Calculated properties

SiO2 in C2/m / r2SCAN+rVV10 / density 1.84 g/cm³ / energy above competing phases 42 meV/atom / cohesive energy 6.52 eV/atom [observed: SiO2 (amorphous, fused quartz): density = 2.2 g/cm³ (298 K); SiO2 (phase not stated): cohesive energy = 424 kcal/mol]
AgF6PtTl in P312 / r2SCAN / density 6.230 g/cm³ / mean distance to the nearest neighbour 2.099 Å / lattice constant a 6.049 Å / mean distance from the Tl site to its 6 nearest neighbours 2.731 Å